First-principles data

Calculations on Cr_Mg in ZnMg2N2 [I4/mmm] (in equilibrium with the phases into which the crystal would decompose) with r2SCAN with HSE06 band edges (remark: further charges may be stable) yield a formation energy with Fermi level at valence band top (charge +4) of 0.14 eV, a formation energy with Fermi level at valence band top (charge +3) of -0.57 eV and a formation energy with Fermi level at valence band top (charge +2) of -0.31 eV.
With r2SCAN with HSE06 band edges, we obtain for C on O's site in Na2HgO2 [I4/mmm] (in the growth that favours it most) a formation energy with Fermi level at valence band top (charge +2) of 4.63 eV, a formation energy with Fermi level at valence band top (charge +1) of 4.91 eV, a formation energy with Fermi level at valence band top (charge 0) of 6.28 eV and a formation energy with Fermi level at valence band top (charge -1) of 9.32 eV.
Calculations on Ag_Ni in NiAgSbS3 [P212121] (in the growth that favours it most) with r2SCAN with HSE06 band edges yield a formation energy with Fermi level at valence band top (charge -1) of 1.49 eV.
With r2SCAN+rVV10 with HSE06 band edges, we obtain for Se on As's site in Ca3AsCl3 [Pm-3m] (in the growth that favours it most) (remark: further charges may be stable) a formation energy with Fermi level at valence band top (charge +1) of -1.78 eV and a formation energy with Fermi level at valence band top (charge 0) of 0.85 eV.
Calculations on interstitial H in Zn3Se2S [Cc] (in the growth that favours it most) with r2SCAN with HSE06 band edges yield a formation energy with Fermi level at valence band top (charge +1) of 0.69 eV and a formation energy with Fermi level at valence band top (charge -1) of 4.17 eV.
Calculations on F_O in CaGeB2O6 [R-3] (in the growth that favours it most) with r2SCAN with HSE06 band edges yield a formation energy with Fermi level at valence band top (charge +1) of -2.07 eV, a formation energy with Fermi level at valence band top (charge 0) of 2.97 eV and a formation energy with Fermi level at valence band top (charge -1) of 7.57 eV.
Calculations on Al on Hf's site in HfOS [P213] (in the growth that favours it most) with r2SCAN with HSE06 band edges (remark: further charges may be stable) yield a formation energy with Fermi level at valence band top (charge 0) of 2.98 eV and a formation energy with Fermi level at valence band top (charge -1) of 3.81 eV.
Calculations on Ho_Sr in GaSr2SiP [P21/m] (site 2e at 0.23 0.25 0.96, in the growth that favours it most) with r2SCAN+rVV10 with HSE06 band edges (remark: further charges may be stable) yield a formation energy with Fermi level at valence band top (charge +1) of 0.55 eV and a formation energy with Fermi level at valence band top (charge 0) of 0.98 eV.
Calculations on O_i in Ta4Ag2O11 [R-3c] (in equilibrium with the phases into which the crystal would decompose) with r2SCAN with HSE06 band edges yield a formation energy with Fermi level at valence band top (charge 0) of 2.13 eV and a formation energy with Fermi level at valence band top (charge -2) of 5.08 eV.
With r2SCAN with HSE06 band edges, we obtain for Li_i in alpha-tellurium dioxide [P41212] (in the growth that favours it most) (remark: further charges may be stable) a formation energy with Fermi level at valence band top (charge +1) of -1.14 eV.
Calculations on V_B in Ba3Si2B6O16 [P-1] (site 2i at 0.48 0.09 0.25, in the growth that favours it most) with r2SCAN with HSE06 band edges (remark: further charges may be stable) yield a formation energy with Fermi level at valence band top (charge +3) of 3.67 eV, a formation energy with Fermi level at valence band top (charge +2) of 4.13 eV, a formation energy with Fermi level at valence band top (charge +1) of 3.63 eV, a formation energy with Fermi level at valence band top (charge 0) of 5.28 eV, a formation energy with Fermi level at valence band top (charge -1) of 7.31 eV and a formation energy with Fermi level at valence band top (charge -2) of 9.79 eV.
Calculations on Li_i in iridium(III) sulfide [Pbcn] (in the growth that favours it most) with r2SCAN with HSE06 band edges yield a formation energy with Fermi level at valence band top (charge +1) of 1.20 eV and a formation energy with Fermi level at valence band top (charge 0) of 2.93 eV.